Calculations on triclinic C12H8Cl2N2O4S (#2) with r²SCAN+rVV10 shifted to the HSE06 gap yield a direct absorption onset at α = 1 μm⁻¹ of 3.26 eV, a computed absorption onset relative to the band gap of 0.07 eV, a direct absorption onset at α = 10 μm⁻¹ of 4.21 eV, an absorption coefficient at 589 nm from direct transitions of 0.00 per μm and an ideal solar conversion efficiency of a 0.5 micron thick PV cell without phonon-assisted absorption of 1.3 %. With r²SCAN+rVV10 shifted to the HSE06 gap, we obtain for triclinic C12H12CuN2O2S (#2) a direct absorption onset at α = 1 μm⁻¹ of 3.28 eV, a computed absorption onset relative to the band gap of 0.07 eV, a direct absorption onset at α = 10 μm⁻¹ of 3.30 eV, an absorption coefficient at 589 nm from direct transitions of 0.00 per μm and an ideal solar conversion efficiency of a 0.5 micron thick PV cell without phonon-assisted absorption of 2.1 %. Calculations on triclinic PrB2O4Cl (#2) with r²SCAN shifted to the HSE06 gap (remark: 4f levels left out) yield a direct absorption onset at α = 1 μm⁻¹ of 6.85 eV, a computed absorption onset relative to the band gap of 0.25 eV, a direct absorption onset at α = 10 μm⁻¹ of 7.33 eV, an absorption coefficient at 589 nm from direct transitions of 0.00 per μm and an ideal solar conversion efficiency of a 0.5 micron thick PV cell without phonon-assisted absorption of 0.0 %. Calculations on cordierite (Mg2Al4Si5O18) with r²SCAN shifted to the HSE06 gap yield a direct absorption onset at α = 1 μm⁻¹ of 7.84 eV, a computed absorption onset relative to the band gap of 1.12 eV, a direct absorption onset at α = 10 μm⁻¹ of 8.57 eV, an absorption coefficient at 589 nm from direct transitions of 0.00 per μm and an ideal solar conversion efficiency of a 0.5 micron thick PV cell without phonon-assisted absorption of 0.0 %. With r²SCAN+rVV10 shifted to the HSE06 gap, we obtain for monoclinic C3H3AgN2O3S (#14) a direct absorption onset at α = 1 μm⁻¹ of 5.28 eV, a computed absorption onset relative to the band gap of 0.34 eV, an absorption coefficient at 589 nm from direct transitions of 0.00 per μm and an ideal solar conversion efficiency of a 0.5 micron thick PV cell without phonon-assisted absorption of 0.0 %. Calculations on orthorhombic K2NaCdBr5 (#36) with r²SCAN+rVV10 shifted to the HSE06 gap yield a direct absorption onset at α = 1 μm⁻¹ of 4.06 eV, a computed absorption onset relative to the band gap of 0.13 eV, a direct absorption onset at α = 10 μm⁻¹ of 4.85 eV, an absorption coefficient at 589 nm from direct transitions of 0.00 per μm and an ideal solar conversion efficiency of a 0.5 micron thick PV cell without phonon-assisted absorption of 0.0 %. Calculations on Yb2(CN2)3 (R-3c) with r²SCAN shifted to the HSE06 gap yield a direct absorption onset at α = 1 μm⁻¹ of 3.38 eV, a computed absorption onset relative to the band gap of 0.06 eV, a direct absorption onset at α = 10 μm⁻¹ of 3.48 eV, an absorption coefficient at 589 nm from direct transitions of 0.00 per μm and an ideal solar conversion efficiency of a 0.5 micron thick PV cell without phonon-assisted absorption of 1.9 %. Calculations on trigonal BaAcNpO6 (#163) with r²SCAN shifted to the HSE06 gap yield a direct absorption onset at α = 1 μm⁻¹ of 3.34 eV, a computed absorption onset relative to the band gap of 0.25 eV, a direct absorption onset at α = 10 μm⁻¹ of 4.25 eV, an absorption coefficient at 589 nm from direct transitions of 0.00 per μm and an ideal solar conversion efficiency of a 0.5 micron thick PV cell without phonon-assisted absorption of 1.9 %.